First-principles data

## ScZrZn (Cmcm)
r2SCAN meta-GGA results
enthalpy of formation: -0.20 eV/atom